Simulation summary

We ran r2SCAN+U, quasi-harmonic to first order, at constant pressure, with the electrons' part, if any on monoclinic Ca2CrNbO6 [P21/c, no. 14] and found that its isobaric heat capacity Cp at 300 K from r2SCAN with a Hubbard U correction is 195 J/(mol K).